First-principles data

[r²SCAN] In3GaO6 in R-3, no spin: volume = 12.2 Å³ per atom
[r²SCAN] SrZnSi in C2/m: states at the Fermi level = 0.14 per eV per atom
[r²SCAN] BaZnTe2O7 in Ama2: bulk modulus = 88 GPa
[r2SCAN+rVV10] Cr2AlC(0001)/In2Si2O7(110): shortest distance across = 1.98 Å, interface dipole = 0.29 eV
[r²SCAN] HfCrB2 in Amm2: volume = 10.5 Å³ per atom
[r²SCAN] MgTa2Pd9 in I4/mmm: reflectance (450 nm) = 56 %, reflectance (550 nm) = 60 %, reflectance (633 nm) = 57 %, reflectance (650 nm) = 57 %
[r2SCAN+D3(BJ)-ATM] gallium niobate in Pnc2 (remark: doubtful): hole mass (harmonic mean over directions) = 2.118 m_e
[r2SCAN+rVV10] amorphous GeTeSe (atomic ratio Ge:Te:Se = 50:23:27) (remark: a learned potential made the glass): harmonic heat capacity (500 K) = 0.283 J/(g K), harmonic heat capacity (600 K) = 0.284 J/(g K)
[GGA-PBEsol] K2ScTlI6 in R3: lowest optical phonon at the zone centre (negative if imaginary) = 27.84 cm⁻¹, mean electronic relative permittivity = 4.375, long-wavelength refractive index (mean over directions) = 2.092
[r2SCAN+U] Bi2InCrO6 in P2_1/c: site moments (Cr) = 2.46 μB
[r²SCAN] MgHfN2 in I4_1/amd: mean Bader charge (Mg) = 1.72 e, mean Bader charge (Hf) = 2.40 e, mean Bader charge (N) = -2.06 e
[HSE06 + spin-orbit coupling] Ba4OCl6 in P63mc, electrons: Seebeck coefficient at 300 K (doping 1e+18 per cm³) = -392 μV/K, Seebeck coefficient at 300 K (doping 1e+19 per cm³) = -202 μV/K, Seebeck coefficient at 300 K (doping 1e+20 per cm³) = -62 μV/K, Seebeck coefficient at 300 K (doping 1e+21 per cm³) = -56 μV/K
[r²SCAN] MgAl6O10 in Cm: volume = 9.3 Å³ per atom
[r²SCAN] β-GaSe in P63/mmc, Ga 2p core level, reference: gallium, in space group 64: binding energy from the valence band top = 1117.19 eV, binding energy shift = 0.79 eV, initial state part of the shift = -0.10 eV, screening part of the shift = 0.89 eV
[r²SCAN] YAu11In in C2/m: absorption of a small sphere in water (400 to 700 nm) = 24 μm²/μm³, absorption of a small sphere in water (700 to 1350 nm) = 3.1 μm²/μm³
[r2SCAN+rVV10] Ba2Ca2SbAsO in I4mm, at a temperature of 300 K: lattice thermal conductivity (a) = 3.9 W/(m K), lattice thermal conductivity (b) = 3.9 W/(m K), lattice thermal conductivity (c) = 1.8 W/(m K)
[r²SCAN] Li2HgPb in P4/mmm: states at Fermi level with spin-orbit coupling = 0.36 per eV per atom
[TASK] calcite-type iron borate in R-3c, at the r2SCAN+U geometry: theoretical band gap = 2.45 eV
[r2SCAN+rVV10] La8P3Se4F in R-3m: interband ε2 (3 eV) = 5.0, interband ε2 (5 eV) = 7.1
[r²SCAN] cubic quadruple perovskite LaMn7O12 (110) surface, 2 O termination above O and, on the other side, 2 O termination above Mn4O2: mean surface energy = 1.16 J/m², mean tensile surface stress averaged over directions = 3.3 N/m
[r2SCAN+rVV10] Cu3AlAs2 in P63/mmc: density = 6.53 g/cm³, energy above competing phases = 239 meV/atom, cohesive energy = 3.67 eV/atom, states at Fermi level = 0.50 per eV per atom
[r2SCAN with HSE06 band edges] VNi3 on Ga2AsSb(001) (remark: this method failed its lab check): electron barrier = 0.18 eV, hole barrier = 0.23 eV
[r²SCAN] MgV2Rh3 in P4/mmm, on the lattice of MgTi2Rh3: magnetic moment = 0.51 μB per atom
[OFR2] Ni2AuAg3 in P4/mmm: volume = 14.6 Å³ per atom
[r²SCAN] Rb4Nd3ErO8 in R-3m: volume = 18.3 Å³ per atom
[r2SCAN+U] Fe7Ti3O15 in Cc: electron effective mass = 13.00 electron masses
[r²SCAN] CaScHf2N4 in Imma: colour CIELAB (L*) = 35, colour CIELAB (a*) = -3, colour CIELAB (b*) = -29, colour CIELAB (C*) = 29
[HSE] HfTaSbTeO10 in Imm2, spin-restricted: theoretical band gap = 1.37 eV
[HSE] Cu5O4 in P-1: largest atomic moment = 0.71 μB, magnetisation = 0.00 T
[Boltzmann equation in r2SCAN+rVV10, with Te's mass set to 209] Ga2SiTe in I-42d, temperature: 300, mass of: Te, mass: 209.0: share of the lattice thermal conductivity that is tunnelling between modes at 300 K by the Boltzmann equation in r2SCAN, with one element's mass changed = 1.00 %, share of the heat-carrying phonons' scattering that is by four-phonon collisions at 300 K by the Boltzmann equation in r2SCAN, with one element's mass changed = 8.6 %, free path beyond which half of the heat is carried at 300 K by the Boltzmann equation in r2SCAN, with one element's mass changed = 149.7 nm, lattice thermal conductivity along a at 300 K by the Boltzmann equation in r2SCAN, with one element's mass changed = 10.37 W/(m K), lattice thermal conductivity along b at 300 K by the Boltzmann equation in r2SCAN, with one element's mass changed = 10.37 W/(m K), lattice thermal conductivity along c at 300 K by the Boltzmann equation in r2SCAN, with one element's mass changed = 9.00 W/(m K)
[M06] Ba2SrAs2 in P-3m1, +1.5% biaxial strain in the (0001) plane, other dimensions held: theoretical smallest direct gap = 1.625 eV
[r2SCAN + spin-orbit coupling] Mn2Pt9Zn in P4/mmm: magnetic anisotropy constant = -0.22 MJ/m³, magnetic anisotropy energy = -0.12 meV per magnetic atom, spin magnetisation = 0.58 T